Cr3FeTi2 in R-3m | r²SCAN | unscreened Drude plasma frequency ħω_p: 3.84 eV | lowest plasmon frequency: 10.34 eV | total solar absorptance of an opaque surface: 38 % | daylight transmission at 10 nm thickness: 13 % | average imaginary part of the interband relative permittivity (800–2500 nm): 42
Cu2SrZn5 in Immm | r²SCAN | unscreened Drude plasma frequency ħω_p: 6.18 eV | minimum unscreened plasma energy over polarizations: 5.67 eV | lowest plasmon frequency: 11.43 eV | plasmonic quality factor −ε1/ε2 at 633 nm: 1.7 | total solar absorptance of an opaque surface: 20 % | daylight transmission at 10 nm thickness: 31 %